Calculated properties

Q: What does r²SCAN shifted to the HSE06 gap give for SrGeN$_{2}$ (P2$_{1}$/c, no. 14)?
A: The photon energy at which the direct absorption coefficient reaches 1 μm⁻¹ is 4.12 eV, the calculated excess of the optical onset over the energy gap is 0.19 eV, the photon energy at which the direct absorption coefficient reaches 10 μm⁻¹ is 4.86 eV, the direct absorption coefficient at 589 nm is 0.00 per μm and the theoretical maximum power conversion efficiency of a 0.5 μm thick solar cell from direct absorption is 0.0 %.

Q: What does rVV10 give for GeBiTe$_{3}$ (R-3, no. 148) (+1.5% uniaxial strain along [1-100]) (remark: doubtful: the gap is so narrow that the bands may be crossed or inverted)?
A: The calculated minimum direct band gap is 0.026 eV.

Q: What does r²SCANh give for InKTe$_{2}$ (I4/mcm, no. 140)?
A: The enthalpy of formation is -0.93 eV per atom.

Q: What does r²SCAN with HSE06 band edges give for La incorporated on the Ca sublattice in monoclinic calcium gallate (site 4e at -0.0 0.21 0.13, in the growth that favours it most)?
A: The defect formation energy ΔH$_{D}$,q (q = +1, E$_{F}$ = E$_{V}$) is -3.43 eV and the defect formation energy ΔH$_{D}$,q (q = 0, E$_{F}$ = E$_{V}$) is 1.40 eV.